Simulation summary

rubidium scandium protactinium telluride Rb3Sc3PaTe8 [R-3m]
functional: r2SCAN+rVV10 shifted to the HSE06 gap
n(E ⊥ c) at 589 nm: 2.83
index of refraction for c-polarized light (589 nm): 2.46

KBrCl [C2/m]
functional: r2SCAN+rVV10 shifted to the HSE06 gap
index of refraction at 589 nm for light polarized 19° from the c-axis: 1.56
refractive index along the b axis at 589 nm: 1.56
index of refraction at 17° to the a-axis for a wavelength of 589 nm: 2.56

C14H24Cu2O22 [P-1]
functional: r2SCAN+rVV10 shifted to the HSE06 gap
n(589 nm) at 52° from the b axis: 1.56
index of refraction at 24° to the a-axis for a wavelength of 589 nm: 1.64
index of refraction at 589 nm for light polarized 14° from the c-axis: 1.70

cesium sodium chromium iodide Cs2NaCrI6 [P-3m1]
functional: r2SCAN+U+rVV10 shifted to the HSE06 gap
n(E ⊥ c) at 589 nm: 2.36
index of refraction for c-polarized light (589 nm): 2.19

magnesium tungsten oxide Mg3WO6 [P2_1/c]
functional: r2SCAN shifted to the HSE06 gap
index of refraction at 589 nm for light polarized 3° from the c-axis: 2.07
refractive index along the b axis at 589 nm: 2.11
index of refraction at 589 nm approximately perpendicular to the bc-plane: 2.15

Rb2H(BH4) [Imm2]
functional: r2SCAN shifted to the HSE06 gap
refractive index for 589 nm light polarised parallel to the a-axis: 1.63
refractive index along the b axis at 589 nm: 1.64
index of refraction for c-polarized light (589 nm): 1.64

lutetium technetium oxide Lu5Tc2O12 [C2/m]
functional: r2SCAN shifted to the HSE06 gap
refractive index along the b axis at 589 nm: 1.76
index of refraction at 589 nm for light polarized 7° from the c-axis: 2.16
index of refraction at 589 nm approximately perpendicular to the bc-plane: 2.43

Ac3Ta2N5S2 [I4/mmm]
functional: r2SCAN shifted to the HSE06 gap
n(E ⊥ c) at 589 nm: 3.30
index of refraction for c-polarized light (589 nm): 3.01

alpha-strontium cyanamide [Pnma]
functional: r2SCAN shifted to the HSE06 gap
refractive index for 589 nm light polarised parallel to the a-axis: 1.77
refractive index along the b axis at 589 nm: 1.63
index of refraction for c-polarized light (589 nm): 2.05

potassium cobalt sulfide K6CoS4 [P6_3mc]
functional: r2SCAN+rVV10 shifted to the HSE06 gap
n(E ⊥ c) at 589 nm: 1.93
index of refraction for c-polarized light (589 nm): 1.91

rubidium zinc phosphide RbZnP [P-6m2]
functional: r2SCAN+rVV10 shifted to the HSE06 gap
n(E ⊥ c) at 589 nm: 3.20
index of refraction for c-polarized light (589 nm): 2.33

Ag2Ti2P2S11 [Pnma]
functional: r2SCAN+rVV10 shifted to the HSE06 gap
refractive index for 589 nm light polarised parallel to the a-axis: 2.93
refractive index along the b axis at 589 nm: 3.18
index of refraction for c-polarized light (589 nm): 2.91

PbAt2 [P6_3mc]
functional: r2SCAN shifted to the HSE06 gap with spin–orbit coupling
n(E ⊥ c) at 589 nm: 3.57
index of refraction for c-polarized light (589 nm): 3.74

rubidium copper cadmium fluoride Rb2CuCdF6 [P4/mmm]
functional: r2SCAN shifted to the HSE06 gap
n(E ⊥ c) at 589 nm: 1.52
index of refraction for c-polarized light (589 nm): 1.48

K2ThSnTe4 [P2/m]
functional: r2SCAN+rVV10 shifted to the HSE06 gap
index of refraction at 589 nm almost perpendicular to the ab-plane: 2.84
refractive index along the b axis at 589 nm: 3.66
index of refraction at 3° to the a-axis for a wavelength of 589 nm: 3.94

PdGeSe3 [C2/m]
functional: r2SCAN+rVV10 shifted to the HSE06 gap
index of refraction at 4° to the a-axis for a wavelength of 589 nm: 3.20
refractive index along the b axis at 589 nm: 3.95
index of refraction at 589 nm almost perpendicular to the ab-plane: 4.06